We ran DFT (r2SCAN) on Heusler MgPd₂Sb and found that its minimum Mg–Pd interatomic distance is 2.81 Å and its minimum Pd–Sb interatomic distance is 2.81 Å.